First-principles data

r2SCAN+rVV10 run on HgCdTe2 [Pbam], (100) surface finished: surface formation energy = 0.2 J/m2
DFT-r2SCAN run on Ti5VRu4 [P4/mmm] (remark: metallic, and in good metals electrons carry most of the heat) finished: bulk-to-shear modulus ratio = 1.87, longitudinal wave velocity = 6.52 km/s, transverse elastic wave velocity vt = 3.64 km/s, average sound velocity = 4.06 km/s, Debye temperature = 493 K, amorphous limit of the lattice thermal conductivity = 1.3 W/m·K
PET-OMat-S (machine-learned potential) run on PtNi5 [P-6m2], +1.5% biaxial strain in the (0001) plane finished: softest optical mode frequency at q = 0 (negative if unstable) = 52.77 cm^-1
DFT-r2SCAN run on Mg6Ge2Si [Immm], at 600 K finished: lattice thermal conductivity κL = 3.3 W/m·K, isotopically pure κph = 3.4 W/m·K, phonon thermal conductivity κph in grains of size 100 nm = 2.7 W/m·K, phonon thermal diffusivity = 1.8 mm²/s, isochoric heat capacity Cv = 1.89 MJ/(m³ K), anharmonic phonon linewidth as a percentage of phonon frequency (weighted by heat capacity) = 2.8
DFT-r2SCAN run on Y2CuSi3 [Imm2] finished: interband part of Im ε(ω) at a photon energy of 0.5 eV = 14, interband part of Im ε(ω) at a photon energy of 0.75 eV = 15, interband part of Im ε(ω) at a photon energy of 1 eV = 28, interband part of Im ε(ω) at a photon energy of 1.25 eV = 31, interband part of Im ε(ω) at a photon energy of 1.5 eV = 23, interband part of Im ε(ω) at a photon energy of 2 eV = 17
DFT-r2SCAN run on VMoRuPt [Pmmm] finished: Vzz(V) = 1.74 ×10²¹ V/m², vanadium electric field gradient (EFG) asymmetry parameter = 0.53, V quadrupolar coupling constant CQ (absolute value) = 2.19 MHz, highest ν_NQR(V) = 0.456 MHz, Vzz(Mo) = -1.23 ×10²¹ V/m²
r2SCAN+rVV10 run on Bi3Te4 [C2/m] finished: average interband ε₂ between 800 and 2500 nm = 12
DFT-r2SCAN run on Sm2Ru3Sn5 [I-43m] finished: bulk modulus −V(∂P/∂V) = 116 GPa
r2SCAN+rVV10 run on Ga(010) bonded to AlF3(10−10) finished: vertical distance across the interface = 2.33 angstrom
DFT-HSE06 run on Ga3AlAs2Sb2 [Pmm2], +1.6% biaxial strain in the (100) plane finished: softest optical mode frequency at q = 0 (negative if unstable) = 55.66 cm^-1
DFT-r2SCAN run on Tl3MnCr3Se8 [R-3m] finished: ρλ along the worst axis = 94.5 ×10⁻¹⁶ Ω m², transport spin polarization = 51 %
DFT-HSE06 run on ordered Sc2Te0.75Se2.25 [C2] finished: mean atomic volume = 26 Å³ per atom